DFT results

With PBEsol with the coupling to phonons, we obtain for Cu7Be6 (R-3m) a γ of 15.34 mJ/(mol K²).